Computed values

compound & symmetry & case & functional & remark & result \\
\hline
Tm2Ti2O7 & Fd-3m & Al on Ti's site, in the growth that favours it most & r²SCAN with HSE06 band edges & further charges may be stable & ΔE_f(q = +2) with the Fermi energy at the VBM -0.43 eV; ΔE_f(q = +1) with the Fermi energy at the VBM 0.53 eV; ΔE_f(q = -1) with the Fermi energy at the VBM 2.25 eV \\
KErO₂ & R-3m & O vacancy, in the growth that favours it most & r²SCAN with HSE06 band edges & further charges may be stable & ΔE_f(q = +2) with the Fermi energy at the VBM -4.28 eV; ΔE_f(q = +1) with the Fermi energy at the VBM -1.72 eV; ΔE_f(q = 0) with the Fermi energy at the VBM 2.48 eV \\
KC₃O₄N₃ & C2/m & N vacancy, site 8j at 0.11 0.26 0.79, in equilibrium with the phases into which the crystal would decompose & r²SCAN with HSE06 band edges & - & ΔE_f(q = 0) with the Fermi energy at the VBM 0.88 eV; ΔE_f(q = -1) with the Fermi energy at the VBM 2.14 eV \\
wurtzite-derived Mg₂SbN₃ & - & Mg vacancy, in equilibrium with the phases into which the crystal would decompose & r²SCAN with HSE06 band edges & further charges may be stable & ΔE_f(q = +4) with the Fermi energy at the VBM 2.54 eV; ΔE_f(q = +3) with the Fermi energy at the VBM 2.36 eV; ΔE_f(q = +2) with the Fermi energy at the VBM 2.33 eV; ΔE_f(q = +1) with the Fermi energy at the VBM 3.46 eV; ΔE_f(q = 0) with the Fermi energy at the VBM 3.89 eV; ΔE_f(q = -2) with the Fermi energy at the VBM 8.81 eV \\
Cd₄BeS₅ & I-4 & Be-site Al, in the growth that favours it most & r²SCAN with HSE06 band edges & - & ΔE_f(q = +1) with the Fermi energy at the VBM -2.20 eV; ΔE_f(q = 0) with the Fermi energy at the VBM 0.36 eV \\
high-temperature BaGeO₃ & - & O-site N, site 4a at 0.21 0.29 0.95, in the growth that favours it most & r²SCAN with HSE06 band edges & further charges may be stable & ΔE_f(q = +2) with the Fermi energy at the VBM 0.12 eV; ΔE_f(q = +1) with the Fermi energy at the VBM 1.25 eV; ΔE_f(q = 0) with the Fermi energy at the VBM 2.89 eV; ΔE_f(q = -1) with the Fermi energy at the VBM 5.20 eV \\